Simulation summary

MACE-MPA-0+D3(BJ) (machine-learned potential) run on Al3Sb2P (space group I-4m2) finished: unit cell volume (Z = 2) = 306.6 Å³
PET-OMat-S (machine-learned potential) run on Zn4MnSe4Te (space group I-4) finished: unit cell volume (Z = 2) = 501.8 Å³
r2SCAN+rVV10 run on Sr4UN4 (space group C2/m, No. 12) finished: unit cell volume (18 atoms) = 406.4 Å³
GGA-PBE run on CrMnB8 (space group C2/m, No. 12) finished: unit cell volume = 147.6 Å³, number of formula units Z = 2, volume per atom = 7.380 Å³
PET-OMAD-S (machine-learned potential) run on Al4NAs2Bi (space group I-4, No. 82) finished: unit cell volume (16 atoms) = 328.8 Å³
r²SCAN run on Zr2SnO2 (space group I4/mmm, No. 139) finished: unit cell volume = 159.8 Å³, number of atoms in the cell = 10
r²SCAN run on SmTh2N2F5 (space group P3m1, No. 156) finished: unit cell volume (10 atoms) = 142.5 Å³
DFT-LDA run on Au4NiCd (space group P4/mmm) finished: unit cell volume = 94.42 Å³, number of formula units Z = 1, volume per atom = 15.74 Å³
MACE-MPA-0 (machine-learned potential) run on SrPbZr2O6 (space group Pmm2, No. 25) finished: unit cell volume (10 atoms) = 150.6 Å³
GGA-PBEsol run on ZrTiAg (space group I4mm, No. 107) finished: unit cell volume (6 atoms) = 111.3 Å³
DFT-LDA run on Fe2MnNi (space group P2/m, No. 10) (remark: doubtful) finished: unit cell volume (4 atoms) = 39.76 Å³, volume per atom = 9.940 Å³
GGA-PBEsol run on RbCdIrI2Br2Cl2 (space group P1, No. 1) finished: unit cell volume = 305.7 Å³, number of atoms in the cell = 9